Computed values

crystal, symmetry, theory, result
Cu2Mg3Sr, No. 191, r²SCAN, unit cell volume 132.8 Å³; number of formula units Z 1
silver indium ditelluride, No. 160, PET-MAD-S 1.6 (machine-learned potential), "unit cell volume (hexagonal axes, 12 atoms) 409.4 Å³"
FeWTaB2, No. 65, r²SCAN, unit cell volume (20 atoms) 216.8 Å³
VTa2O6, No. 136, HSE, unit cell volume (18 atoms) 208.3 Å³
PdRuSi2Te2, P21/c, r²SCAN+rVV10, unit cell volume 470.9 Å³; number of atoms in the cell 24
cerium(IV) orthosilicate, No. 141, GGA-PBE, unit cell volume 312.5 Å³; number of atoms in the cell 24
elpasolite cesium lithium lanthanum chloride, -, LDA, unit cell volume 1112 Å³; number of atoms in the cell 40
NbCoO4, No. 12, r²SCAN+rVV10, unit cell volume 279.1 Å³; number of atoms in the cell 24; volume per atom 11.63 Å³
Sr4CuFeO8, Cmmm, r²SCAN, unit cell volume 362.3 Å³; number of formula units Z 2
ZnSr2LaBa, No. 63, SevenNet-l3i5 (machine-learned potential), unit cell volume (Z = 4) 865.5 Å³
Be2AcF7, No. 8, r²SCAN+rVV10, unit cell volume 230.8 Å³; number of formula units Z 2; volume per atom 11.54 Å³
Pt6S7O, No. 155, r²SCAN, "unit cell volume (hexagonal axes, Z = 3) 784.8 Å³; volume per atom 18.69 Å³"
C3Si, No. 156, PET-MAD-S 1.6 (machine-learned potential), unit cell volume (Z = 2) 64.35 Å³
Ti4Mn2CoSn, R-3m, r²SCAN, unit cell volume (hexagonal axes) 371.0 Å³; number of formula units Z 3; volume per atom 15.46 Å³
barite-type barium chromate(VI), -, revTPSS, unit cell volume 370.3 Å³; number of atoms in the cell 24; volume per atom 15.43 Å³
Rb2AgBiBr6, Fm-3m, HSE, unit cell volume (Z = 4) 1460 Å³